DFT results

At the the bands' velocities (r2SCAN, with PBEsol's spin-orbit correction) level, BHf₄N₃ (R3̄m) (spin-orbit: if heavy) shows an unscreened plasma frequency (r2SCAN, spin-orbit corrected where applicable) of 5.19 eV.